Computed values

## La2ZnSnSe5 (Cmc2_1)
r²SCAN+rVV10 results
electron mass (along a): 0.67 m_e
electron mass (along c): 1.8 m_e
electron mass (along b): 1.9 m_e

## Sr3Cd8Ge4 (I4/mmm)
r2SCAN results
elastic constant (C11): 96.4 GPa
elastic constant (C12): 26.1 GPa
elastic constant (C13): 32.4 GPa
elastic constant (C33): 101 GPa
elastic constant (C44): 34.1 GPa
elastic constant (C66): 23.5 GPa

## wurtzite-derived Mg2SbN3
r2SCAN results
largest shear thickness coupling k2: 10.9 %
largest clamped film e31f: 1.13 C/m²
largest harvesting figure: 12.5 GPa

## Pd6SnBi2 (I4mm)
r2SCAN results
plasma frequency: 3.39 eV
rms Fermi velocity: 4.67 ×10⁵ m/s
resistivity times mean free path: 21.9 ×10⁻¹⁶ Ω m²
lowest plasma frequency: 2.62 eV
highest plasma frequency: 3.72 eV
resistivity times mean free path along best axis: 18.5 ×10⁻¹⁶ Ω m²

## tetragonal YSi2(001) on top of cubic SrTiO3(100)
r²SCAN+rVV10 results
shortest distance across: 1.83 Å
interface dipole: 0.23 eV

## Co2NiPdAl4 (R-3m)
r2SCAN results
permittivity at 633 nm (ε1): 3.5
permittivity at 633 nm (ε2): 11

## Pb4(BO3)2(SO4) (P2_1/c)
HSE06, corrected for spin-orbit coupling results
energy of formation: -1.6 eV/atom

## NiPd2Se6 (C2/m)
r²SCAN+rVV10 results
nearest neighbours (Ni–Se): 2.38 Å
nearest neighbours (Pd–Se): 2.50 Å

## Sc2MoO6 (P42/mnm), electrons
r²SCAN+SOC results
highest power factor over relaxation time (300 K): 11 ×10¹⁰ W/(m K² s)
highest power factor over relaxation time (600 K): 20 ×10¹⁰ W/(m K² s)
highest power factor over relaxation time (900 K): 23 ×10¹⁰ W/(m K² s)

## HfZrO4 (P-4m2)
HSE06 results
computed band gap: 6.0 eV

## Ta3W (P2/m)
r2SCAN results
field gradient Vzz (W): -2.70 ×10²¹ V/m²
field gradient's asymmetry (W): 0.17

## cubic Pb(110) on top of orthorhombic Si2N2O(110)
r²SCAN+rVV10 results
shortest distance across: 2.32 Å
interface dipole: -1.55 eV

## Sr2AmNbO6 (P21/c)
r2SCAN results
quadrupole coupling size (Nb): 13.4 MHz
highest NQR line (Nb): 2.09 MHz

## platinum sesquisulfide (R-3m)
r²SCAN+SOC results
remark: The undoped crystal's own electrons and holes change the coefficient by 10 μV/K or more up to 10²¹ per cm³ at 300 K, up to 10²¹ at 600 K and up to 10²¹ at 900 K, and the second set's often at heavier doping and lower temperature too. Those values hang on the overlap, and on giving electrons and holes the same relaxation time. r2SCAN can close a real gap. HSE06 gives these bands no gap
undoped Seebeck coefficient (a, 300 K): 9 μV/K
undoped Seebeck coefficient (a, 600 K): 18 μV/K
undoped Seebeck coefficient (a, 900 K): 26 μV/K

## Ta2AgZn (Cmm2)
r2SCAN results
elastic constant (C44): 30.1 GPa
elastic constant (C55): 93.3 GPa
elastic constant (C66): 77.8 GPa

## ordered SrTe0.75Se0.25 (P2/c), temp. 300 K
r²SCAN+rVV10 results
lattice thermal conductivity (a): 5.7 W/(m K)
lattice thermal conductivity (b): 5.3 W/(m K)
lattice thermal conductivity (c): 5.6 W/(m K)